First-principles data

With DFT-r2SCAN, we obtain for YNbGa [P4/nmm] a first-neighbor distance r(Nb–Ga) of 2.83 angstrom and a first-neighbor distance r(Y–Ga) of 2.96 angstrom.

Calculations on FeNi2Pt [P4/mmm] with DFT-r2SCAN yield a first-neighbor distance r(Fe–Ni) of 2.59 angstrom and a first-neighbor distance r(Ni–Pt) of 2.59 angstrom.

Calculations on Hf4Rh5Pt [C2/m] with DFT-r2SCAN yield a first-neighbor distance r(Hf–Rh) of 2.67 angstrom and a first-neighbor distance r(Hf–Pt) of 2.77 angstrom.

With r2SCAN+rVV10, we obtain for Rb2ZrBr8 [C2/m] a minimum Br–Br interatomic distance of 2.41 angstrom, a first-neighbor distance r(Zr–Br) of 2.63 angstrom and a first-neighbor distance r(Rb–Br) of 3.29 angstrom.

With DFT-r2SCAN, we obtain for Y2H4Se [R-3m] a first-neighbor distance r(Y–H) of 2.18 angstrom and a first-neighbor distance r(Y–Se) of 2.94 angstrom.

Calculations on YSe [P63/mmc] with DFT-r2SCAN yield a first-neighbor distance r(Y–Se) of 2.82 angstrom.

With r2SCAN+U, we obtain for Sr4GaMoO8 [Cmmm] a first-neighbor distance r(Mo–O) of 1.93 angstrom, a first-neighbor distance r(Ga–O) of 1.97 angstrom and a first-neighbor distance r(Sr–O) of 2.45 angstrom.

Calculations on Tb5CoSb2 [Pnma] with r2SCAN+rVV10 yield a first-neighbor distance r(Tb–Co) of 2.69 angstrom and a first-neighbor distance r(Tb–Sb) of 3.10 angstrom.

With DFT-r2SCAN, we obtain for Pd4P [I41/a] a first-neighbor distance r(Pd–P) of 2.33 angstrom.

Calculations on Sm2OSeF2 [P63/m] with DFT-r2SCAN yield a first-neighbor distance r(Sm–O) of 2.31 angstrom, a first-neighbor distance r(Sm–F) of 2.40 angstrom and a first-neighbor distance r(Sm–Se) of 3.08 angstrom.

Calculations on TiRhPdSn [I-4m2] with DFT-r2SCAN yield a first-neighbor distance r(Rh–Sn) of 2.79 angstrom, a first-neighbor distance r(Ti–Pd) of 2.79 angstrom and a first-neighbor distance r(Ti–Rh) of 2.79 angstrom.

Calculations on GdPt2In [P63/mmc] with DFT-r2SCAN yield a first-neighbor distance r(Pt–In) of 2.76 angstrom and a first-neighbor distance r(Gd–Pt) of 3.01 angstrom.